Calculated properties

| Compound | Space group | Case | Method | Result | observed |
|---|---|---|---|---|---|
| LiCeClF$_{4}$ | C2/m, no. 12 | - | DFT (r2SCAN) | V$_{zz}$(Cl) -4.21 ×10²¹ V/m²; η$_{Q}$(Cl) 0.86; Cl quadrupolar coupling constant C$_{Q}$ (absolute value) 8.32 MHz; highest nuclear quadrupole resonance frequency of chlorine 4.64 MHz | - |
| lanthanum cerium selenide LaCeSe$_{3}$ | Pnma, no. 62 | - | r²SCAN+rVV10 | theoretical bandgap energy 0.07 eV | - |
| intermetallic Rh$_{5}$Pt$_{6}$Zn | Immm, no. 71 | - | DFT (r2SCAN) | N(E$_{F}$) 1.22 per eV per atom | - |
| KNO$_{2}$ | Cm, no. 8 | - | DFT (r2SCAN) | refractive index with the optical electric field at polar angle 56° from the z-axis and azimuthal angle 180° from the x-axis 1.331; refractive index with the optical electric field at polar angle 34° from the z-axis and azimuthal angle 0° from the x-axis 1.406; refractive index n$_{b}$ (E ∥ b) 1.550 | KNO2 (R-3m): refractive index = 1.466 (at 589 nm, in the basal plane) |
| La2Zr2GeO9 | C2/m | - | MACE-MPA-0 (machine-learned potential) | formation energy from the elements -3.21 eV atom⁻¹ | - |
| intermetallic Ni$_{2}$CuAl$_{4}$ | C2/m, no. 12 | Pd-on-Ni substitution (site 2 of 2), 12.5% Pd-doped | DFT (PBEsol) | lattice constant a 4.088 Å; b 4.092 Å; unit cell dimension c 22.14 Å; mean dopant–neighbour distance over the 8 closest atoms 2.552 Å; relative change in volume per atom 1.456 % | - |
| BiAl2Se4 | #126 | T = 300 K | r²SCAN+rVV10 | median free path of the heat carriers 61 nm; median heat-carrier speed 1.8 km/s; median relaxation time of heat-carrying phonons 43 ps | - |
| Cs$_{2}$HfCl$_{4}$F$_{2}$ | C2/m, no. 12 | - | r²SCAN+rVV10 | theoretical direct gap E$_{g}$^dir 4.77 eV; theoretical band-gap energy (incl. SOC) 4.74 eV | - |